First-principles data

r2SCAN meta-GGA run on BaO2Zn (space group P3121) finished: volume of the unit cell = 201.5 Å³, number of atoms in the cell = 12
r2SCAN meta-GGA run on GaHf5La2S10Se3Sr (space group C2/m) finished: volume of the unit cell = 2093 Å³, number of atoms in the cell = 88, volume per atom = 23.78 Å³
SevenNet-l3i5 (machine-learned potential) run on AlGa5N6 (space group Pmm2) finished: volume of the unit cell = 138.7 Å³, number of atoms in the cell = 12, volume per atom = 11.56 Å³
r2SCAN meta-GGA run on Fe4Pd3Rh (space group C2/m) finished: volume of the unit cell (Z = 2) = 218.6 Å³
r²SCAN0 run on Heusler Co2SnTi finished: volume of the unit cell = 227.7 Å³, number of atoms in the cell = 16, volume per atom = 14.23 Å³
r²SCAN+rVV10 run on CdTe2 (space group Pa-3) finished: volume of the unit cell (Z = 4) = 369.1 Å³
r2SCAN meta-GGA run on LuAl26B54 (space group P6/mmm) finished: volume of the unit cell (81 atoms) = 693.4 Å³
MACE-MPA-0 (machine-learned potential) run on Pb2SeTe (space group R-3m) finished: volume of the unit cell (hexagonal axes, 12 atoms) = 393.2 Å³
r2SCAN meta-GGA run on Cs5Rb2Ni2F11 (space group I4mm) finished: volume of the unit cell (40 atoms) = 806.0 Å³
r2SCAN meta-GGA run on orthorhombic CaO3V finished: volume of the unit cell (Z = 4) = 211.4 Å³, volume per atom = 10.57 Å³
WC run on Cd3Se2Te (space group Immm) finished: volume of the unit cell (12 atoms) = 291.2 Å³
r2SCAN meta-GGA run on Ba5Ge2In (space group I4/mcm) finished: volume of the unit cell = 1321 Å³, number of atoms in the cell = 32
r2SCAN meta-GGA run on Bi3CaO7 (space group Pnma) finished: volume of the unit cell (Z = 4) = 680.7 Å³, volume per atom = 15.47 Å³
DFT (PBEsol) run on HfMg3Y2 (space group P4/mmm) finished: volume of the unit cell = 146.5 Å³, number of formula units Z = 1
r²SCAN+U run on Ni2O6SeZn (space group Cm) finished: volume of the unit cell (Z = 2) = 220.2 Å³
r2SCAN meta-GGA run on Cd2Mg3S5 (space group I-4m2) finished: volume of the unit cell = 473.2 Å³, number of formula units Z = 2
r2SCAN meta-GGA run on BNi2 (space group I4/mcm) finished: volume of the unit cell = 102.2 Å³, number of formula units Z = 4, volume per atom = 8.520 Å³
HSE06 hybrid DFT run on Ga2La2Se3Te (space group Pm) finished: volume of the unit cell = 206.1 Å³, number of formula units Z = 1, volume per atom = 25.76 Å³
MACE-MPA-0 (machine-learned potential) run on Pd2Te (space group P63/mmc) finished: volume of the unit cell (Z = 2) = 118.5 Å³
r2SCAN meta-GGA run on Ag2F4Mg (space group I4/mmm) finished: volume of the unit cell = 184.1 Å³, number of atoms in the cell = 14
MACE-MPA-0 (machine-learned potential) run on AlCo2Rh2Ti2Zn (space group P-4m2) finished: volume of the unit cell (8 atoms) = 107.5 Å³
revTPSS run on Ge2HfSi2Ti (space group F222) finished: volume of the unit cell = 374.2 Å³, number of atoms in the cell = 24, volume per atom = 15.59 Å³
r2SCAN meta-GGA run on Lu2OS2 (space group P21/c) finished: volume of the unit cell = 365.1 Å³, number of formula units Z = 4
PBE+D3 run on AlN (space group Fm-3m) finished: volume of the unit cell (8 atoms) = 66.28 Å³, volume per atom = 8.286 Å³
DFT (PBE) run on PrNi5Sn (space group P63/mmc) finished: volume of the unit cell = 415.8 Å³, number of formula units Z = 4
r²SCAN+rVV10 run on CsCu2Sb (space group C2/m) finished: volume of the unit cell = 472.2 Å³, number of atoms in the cell = 16, volume per atom = 29.51 Å³
r²SCAN+rVV10 run on FeO2Tl (space group P21) finished: volume of the unit cell = 408.2 Å³, number of atoms in the cell = 24
HSE06+D3 run on Cl4W (space group C2/m) finished: volume of the unit cell (Z = 4) = 452.2 Å³, volume per atom = 22.61 Å³
PET-OMat-S (machine-learned potential) run on OZn (space group F-43m) finished: volume of the unit cell = 99.17 Å³, number of atoms in the cell = 8
DFT (PBEsol) run on zinc-blende AlP (space group F-43m) finished: volume of the unit cell (8 atoms) = 163.5 Å³
DFT (PBEsol) run on CsO2Sb (space group C2/c) finished: volume of the unit cell (16 atoms) = 374.7 Å³
DFT (PBE) run on Co3Fe2Pt3 (space group R3m) finished: volume of the unit cell (hexagonal axes, Z = 3) = 319.9 Å³